At the r²SCAN+rVV10 level, TiNH in F-43m shows a total spin moment of 0.00 μB/formula unit.